When TiS2 [R-3m, rhombohedral] is calculated with DFT-LDA, the volume of the conventional unit cell (hexagonal axes, Z = 3) is 173.5 Å³ and the volume per atom is 19.28 Å³.

We ran r2SCAN+rVV10 on CaAuSb [P63/mmc, hexagonal] and found that its volume of the conventional unit cell is 150.7 Å³, its number of atoms in the cell is 6 and its volume per atom is 25.12 Å³.

When red lead (Pb3O4) is calculated with vdW-DF3-opt2, the volume of the conventional unit cell (28 atoms) is 529.2 Å³.

We ran PET-OMat-S (machine-learned potential) on LaGa3Al4 [P4/mmm, tetragonal] and found that its volume of the conventional unit cell (8 atoms) is 162.3 Å³.

When BaLi4P2 [R-3m, rhombohedral] is calculated with DFT (PBEsol), the volume of the conventional unit cell (hexagonal axes) is 397.2 Å³, the number of atoms in the cell is 21 and the volume per atom is 18.92 Å³.

When Nb4Ni2C [Fd-3m] is calculated with r2SCAN+rVV10, the volume of the conventional unit cell (112 atoms) is 1574 Å³.

We ran HSE12s on rock-salt HgSe [Fm-3m] and found that its volume of the conventional unit cell (Z = 4) is 187.9 Å³ and its volume per atom is 23.49 Å³.

We ran r2SCAN meta-GGA on AlSiP [R3m, rhombohedral] and found that its volume of the conventional unit cell (hexagonal axes) is 369.5 Å³ and its number of formula units Z is 6.

When BaGaN [P4/nmm, tetragonal] is calculated with r2SCAN+rVV10, the volume of the conventional unit cell (6 atoms) is 129.4 Å³.

We ran r2SCAN+rVV10 on BaLaCuTe3 [Cmcm] and found that its volume of the conventional unit cell is 799.2 Å³ and its number of formula units Z is 4.

We ran DFT (PBEsol) on ordered FeCo2Si0.5Ge1.5 [Pmm2, orthorhombic] and found that its volume of the conventional unit cell is 120.9 Å³ and its number of atoms in the cell is 10.

We ran r2SCAN meta-GGA on SmPt2Ge2 [P4/nmm, tetragonal] and found that its volume of the conventional unit cell (10 atoms) is 191.0 Å³ and its volume per atom is 19.10 Å³.

We ran r2SCAN meta-GGA on NaOH [R3m, rhombohedral] and found that its volume of the conventional unit cell (hexagonal axes) is 102.4 Å³ and its number of atoms in the cell is 9.

When CsCaSb [P4/nmm, tetragonal] is calculated with r2SCAN meta-GGA, the volume of the conventional unit cell is 263.1 Å³ and the number of atoms in the cell is 6.

We ran DFT-LDA on Al4SnSiS2 [I-4, tetragonal] and found that its volume of the conventional unit cell is 359.0 Å³ and its number of formula units Z is 2.

We ran DFT (PBEsol) on Ga2AsSb [P-4m2, tetragonal] and found that its volume of the conventional unit cell is 204.5 Å³ and its number of formula units Z is 2.